compound  space group  functional  σ_abs/V for a small spherical nanoparticle in water at λ = 400–700 nm [μm²/μm³]  σ_abs/V for a small spherical nanoparticle in water at λ = 700–1350 nm [μm²/μm³]
Ga7La2Pt  #99  r2SCAN  12  4.3
Zr5Si2Te  I4/mcm  r2SCAN  15  5.6
La4Ni2GaGe4  C2/m  r2SCAN  15  5.0
HgSr  #221  r2SCAN  46  5.1